Formula & Symmetry & Theory & Remark & Hole effective mass (harmonic mean over directions) [m0] & measured \\
\hline
monoclinic Li$_{2}$SO$_{3}$ & Cc, no. 9 & LDA & doubtful & 2.024 & - \\
zinc blende ZnTe & - & PBE+D4 & - & 0.190 & hole mass = 0.6 m_e (zincblende) \\